First-principles data

* LuAlBr₆ (C2, No. 5): r2SCAN+D3(BJ) unit cell volume 482.2 Å³, number of formula units Z 2
* PrCu4Ga8 (I4/mmm): r²SCAN cell volume V 405.9 Å³, number of formula units Z 2, volume per atom 15.61 Å³
* Ag2PSe4 (I-42m): r2SCAN+rVV10+SOC unit-cell volume 369.5 Å³, number of formula units Z 2
* Pt2Ge3 (P-3m1): BLYP unit cell volume (Z = 1) 99.77 Å³
* In₂Ga₂NAs₃ (R3m, No. 160): GGA-PBE unit cell volume (hexagonal axes) 554.5 Å³, number of formula units Z 3
* C₅H₆N₂NiO₆ (P1̄, No. 2): r2SCAN+U+rVV10 unit cell volume (40 atoms) 368.4 Å³
* Ga2NP (P3m1): PET-OMat-S (machine-learned potential) unit-cell volume 64.49 Å³, number of formula units Z 1
* AgAl (Pm): PET-OMAD-S (machine-learned potential) cell volume V (8 atoms) 129.2 Å³
* Rb₄AuICl₂ (P2/m, No. 10): r2SCAN+SOC cell volume (8 atoms) 328.7 Å³
* CaAl₂SnO₆ (R32, No. 155): SevenNet-0 (machine-learned potential) unit cell volume (hexagonal axes) 307.7 Å³, number of atoms in the cell 30
* Hf₂NbSe₃Te₃ (P3m1, No. 156): r2SCAN+rVV10 unit cell volume (9 atoms) 240.1 Å³
* Pt2Ni (I4/mmm): r²SCAN unit-cell volume 83.25 Å³, number of atoms in the cell 6
* Cs₂InV₂F₇ (I4/mmm, No. 139): r2SCAN+U cell volume V (24 atoms) 415.7 Å³
* CdMgZn₂S₄ (P4̄2m, No. 111): PET-MAD-S 1.6 (machine-learned potential) unit cell volume 173.4 Å³, number of formula units Z 1, volume per atom 21.68 Å³
* CuHg₄ (Im3̄m, No. 229): r²SCAN cell volume 236.4 Å³, number of formula units Z 2, volume per atom 23.64 Å³
* NbSe₂I₂ (C2/m, No. 12): r2SCAN+rVV10 volume of the conventional unit cell (Z = 4) 790.0 Å³